Compound & Symmetry & Case & Functional & Remark & Result & lab value \\
\hline
AgPdAuF6 & P42nm & electrons & r2SCAN + SOC & The undoped crystal's own electrons and holes change the coefficient by 10 μV/K or more up to 10¹⁹ per cm³ at 600 K and up to 10²⁰ at 900 K, and the second set's often at heavier doping and lower temperature too. Those values hang on the gap, and on giving electrons and holes the same relaxation time. r2SCAN usually makes a gap too narrow. HSE06 gives these bands a gap of 1.04 eV & S (900 K, doping 1e+18 cm⁻³) -268 uV/K; S (900 K, doping 1e+19 cm⁻³) -273 uV/K; S (900 K, doping 1e+20 cm⁻³) -285 uV/K; S (900 K, doping 1e+21 cm⁻³) -159 uV/K & - \\
LiCSO3F3 & P21/c & - & HSE & - & computed monolayer bandgap E_g 8.49 eV & - \\
tetragonal NiZn₃ & I4/mmm, #139 & - & r²SCAN & - & Bader partial charge averaged over Ni sites -0.30 e; Bader partial charge averaged over Zn sites 0.10 e & - \\
rhombohedral Hf₂TeI₂ & R3m, #160 & - & rev-vdW-DF2 & - & net magnetic moment μ 0.00 μB per atom & - \\
(110) tetragonal Ta₄MoFe surface & P4/mmm, #123 & - & r²SCAN & - & γ_surf 2.79 J/m2 & - \\
(001) orthorhombic silver fluoborate surface & Pnma, #62 & F termination above F and Ag & r²SCAN & - & outward relaxation of surface F atoms relative to the slab center -0.02 Å & - \\
trigonal Ba₅Ta₄O₁₅ & P-3m1, #164 & - & HSE & - & computed E_g (direct) 4.57 eV; bandgap calculated with spin–orbit coupling (SOC) 4.45 eV; computed smallest same-k valence-to-conduction gap with SOC 4.47 eV & optical gap 3.97 eV (hexagonal layered perovskite, powder, 298 K, UV-vis diffuse reflectance) \\
orthorhombic Al₃PSb₂ & Imm2, #44 & (001) in-plane biaxial strain of +4.5% & PET-OMat-S (machine-learned potential) & - & volume 27.8 Å³/atom & - \\
tetragonal CsK₂Ag₂Cl₇ & I4/mmm, #139 & - & r2SCAN+rVV10 & - & mean Cs Bader volume 33.9 Å3; mean K Bader volume 22.5 Å3; mean Ag Bader volume 15.4 Å3; mean Cl Bader volume 30.2 Å3 & - \\
ML TiS₃ supported on VTe₂ & - & - & r2SCAN+rVV10 & - & work of separation without relaxation 0.304 J/m2; out-of-plane spacing between the 2D layer and the electrode 3.534 Å; work function Φ of the contact 4.811 eV; sheet-induced vacuum level shift 0.276 eV & - \\
CdGaON & Pca21 & - & r²SCAN & - & C11 227 GPa; C12 123 GPa; C13 94.2 GPa; C22 244 GPa; C23 104 GPa; C33 232 GPa & - \\
monoclinic C₈H₁₂O₆P₂ & P2₁/c, #14 & - & r2SCAN+rVV10 & - & m_e* at 15° from a 2.2 mₑ; effective electron mass in the b direction 7.0 mₑ; m_e* (15° from c*) 7.6 mₑ & - \\
monoclinic Au₃O₄ & P2₁/c, #14 & - & SevenNet-l3i5 (machine-learned potential) & - & bulk modulus B_0 64 GPa & - \\
rhombohedral MgIn₂VO₆ & R3, #146 & - & r2SCAN+D3(BJ)-ATM & - & largest atomic spin magnetic moment 0.890 Bohr magnetons & - \\
Zr2Si & Pnma & -1.2% biaxial strain in the (001) plane & r²SCAN & - & cell length a 7.022 Å; b lattice parameter 3.840 Å; c lattice constant 8.697 Å; theoretical density 5.963 g cm⁻³; mean nearest-neighbor separation 2.743 Å; shortest center-to-vertex distance in the Zr coordination polyhedron 2.716 Å & unstrained Zr2Si (tetragonal, I4/mcm): density 5.99 g/cm³ (theoretical density) \\
rhombohedral BaMg₂(PO₄)₂ & R-3, #148 & - & r²SCAN & - & G 56 GPa; Young's modulus E 135 GPa & - \\